Ta2Fe3Co [P63/mmc] by r2SCAN with spin-orbit coupling, self-consistent -> self-consistent anisotropy constant K in r2SCAN 7.70 MJ/m³, self-consistent anisotropy energy per magnetic atom in r2SCAN 0.963 meV
W2Fe3Si (tungsten iron silicide) [P63/mmc] by r2SCAN with spin-orbit coupling, self-consistent -> self-consistent anisotropy constant K in r2SCAN -16.79 MJ/m³, self-consistent anisotropy energy per magnetic atom in r2SCAN -2.650 meV